Calculated properties

compound	space group	theory	reflectance at a wavelength of 450 nm [%]	reflectance at a wavelength of 550 nm [%]	reflectance at a wavelength of 633 nm [%]	reflectance at a wavelength of 650 nm [%]
SnTa3Se6	P63/mcm	r2SCAN	37	33	37	37
monoclinic Sn2Pt3Ge2	No. 12	r2SCAN	61	61	64	65
cubic AuSb2	No. 205	r2SCAN	65	62	63	63
La4Ir3	R-3m	r2SCAN	47	48	54	54
tetragonal Bi2MgSr	No. 129	r2SCAN+rVV10	45	32	26	25
monoclinic Y6SbS5	No. 12	r2SCAN	16	30	61	65
tetragonal SnGaAu2Ba	No. 129	r2SCAN	56	62	63	63
hexagonal WHf6Sb2	No. 189	r2SCAN	51	53	54	55
Ca2YAg	P4mm	r2SCAN	52	58	68	69
hexagonal RuLa6Ge2	No. 189	r2SCAN	54	54	53	53
orthorhombic Zn5Cu4Sc2	No. 69	r2SCAN	48	60	65	66
tetragonal Ga3PtSc4	No. 123	r2SCAN	53	56	57	58